AgPt$_{2}$NiSc$_{4}$ (space group R-3m)
functional: DFT (r2SCAN)
permittivity at 633 nm (ε1): -3.1
permittivity at 633 nm (ε2): 6.9

UAg$_{2}$O$_{4}$ (space group I4/mmm)
functional: hybrid DFT (HSE06)
theoretical band gap: 2.6 eV